With DFT (PBEsol), we obtain for monoclinic V3Si5Ge (C2) a conventional cell volume (Z = 2) of 229.2 Å³.

Calculations on hexagonal TiScB4 (P6/mmm) with r²SCAN+rVV10 yield a conventional cell volume of 55.26 Å³ and a number of atoms in the cell of 6.

With r2SCAN meta-GGA, we obtain for cubic SnMgLi (F-43m) a conventional cell volume (Z = 4) of 298.8 Å³.

With DFT (PBEsol), we obtain for orthorhombic VLi2Se2 (Fmm2) a conventional cell volume (Z = 8) of 799.8 Å³.

Calculations on rhombohedral PtSe (R-3m) with rev-vdW-DF2 yield a conventional cell volume (hexagonal axes) of 238.3 Å³ and a number of atoms in the cell of 12.

Calculations on trigonal InSbS3 (P3m1) with MACE-MPA-0+D3(BJ) (machine-learned potential) yield a conventional cell volume (Z = 1) of 115.3 Å³.

With DFT (PBEsol), we obtain for tetragonal magnesium tungstate (I4_1/a) a conventional cell volume of 260.2 Å³ and a number of atoms in the cell of 24.

Calculations on rhombohedral GaInN2 (R-3m) with DFT (PBE) yield a conventional cell volume (hexagonal axes) of 136.7 Å³ and a number of formula units Z of 3.

Calculations on monoclinic In2CuAgSe4 (C2) with DFT (PBE) yield a conventional cell volume (16 atoms) of 434.6 Å³.

Calculations on CrCoSb4 (P2/m) with DFT (PBEsol) yield a conventional cell volume (6 atoms) of 122.5 Å³ and a volume per atom of 20.41 Å³.

With r²SCAN+rVV10, we obtain for tetragonal TaRbFr2Po4 (I-42m) a conventional cell volume (16 atoms) of 781.8 Å³.

With r²SCAN+rVV10, we obtain for rhombohedral GaGeS (R-3m) a conventional cell volume (hexagonal axes, Z = 6) of 398.5 Å³.

Calculations on Cu2SiSe3 (Cmc21) with HSEsol yield a conventional cell volume of 487.9 Å³ and a number of atoms in the cell of 24.

With r2SCAN meta-GGA, we obtain for rhombohedral Co4ThNd (R3m) a conventional cell volume (hexagonal axes, Z = 3) of 293.4 Å³ and a volume per atom of 16.30 Å³.

Calculations on trigonal AlSiO3 (P-31m) with DFT (PBEsol) yield a conventional cell volume (Z = 2) of 108.1 Å³.

Calculations on cubic ordered CdS0.25Te0.75 (P-43m) with Stillinger-Weber (force field) yield a conventional cell volume (8 atoms) of 252.1 Å³.

With r2SCAN meta-GGA, we obtain for BaCaPb (Pnma) a conventional cell volume of 467.2 Å³ and a number of atoms in the cell of 12.

With r2SCAN meta-GGA, we obtain for rocksalt indium arsenide a conventional cell volume (8 atoms) of 183.7 Å³.

Calculations on wurtzite magnesium telluride with PET-OMat-S (machine-learned potential) yield a conventional cell volume (Z = 2) of 138.1 Å³.

With r²SCAN+rVV10, we obtain for C14H12N2O6Zn (C2/c) a conventional cell volume (Z = 4) of 1282 Å³.

Calculations on trigonal Sn3ZrS7Se (P3m1) with r²SCAN+rVV10 yield a conventional cell volume of 280.7 Å³ and a number of formula units Z of 1.

With r2SCAN meta-GGA, we obtain for rhombohedral Be2PbMg2Te5 (R3m) a conventional cell volume (hexagonal axes) of 931.0 Å³ and a number of formula units Z of 3.

Calculations on α-rhodium(III) oxide with revPBE+D3 yield a conventional cell volume (hexagonal axes, 30 atoms) of 319.5 Å³.

With r²SCAN+rVV10, we obtain for cubic Hg4BiNaSe3 (P-43m) a conventional cell volume of 269.4 Å³ and a number of atoms in the cell of 9.

With EAM (force field), we obtain for tetragonal NiCo7Fe8 (P4/mmm) a conventional cell volume of 182.3 Å³ and a number of atoms in the cell of 16.

With SevenNet-0 (machine-learned potential), we obtain for tetragonal ordered Ba0.5Sr0.5TiO3 (P4/mmm) a conventional cell volume (10 atoms) of 127.0 Å³.

With r2SCAN meta-GGA, we obtain for orthorhombic HfSrTlF7 (Cmcm) a conventional cell volume (40 atoms) of 712.4 Å³.

Calculations on hexagonal AlB5P6 (P-62m) with GFN1-xTB (tight binding) yield a conventional cell volume of 209.8 Å³ and a number of formula units Z of 1.

Calculations on alpha-tin monoselenide with rev-vdW-DF2 yield a conventional cell volume (Z = 4) of 218.8 Å³.

With r²SCAN+rVV10, we obtain for sulvanite-type copper niobium sulfide a conventional cell volume (8 atoms) of 160.5 Å³.

Calculations on orthorhombic WRuN (Imma) with BEEF-vdW yield a conventional cell volume of 143.7 Å³, a number of formula units Z of 4 and a volume per atom of 11.98 Å³.

Calculations on monoclinic AlAu2Mg (Cm) with DFT (PBEsol) yield a conventional cell volume (8 atoms) of 134.1 Å³.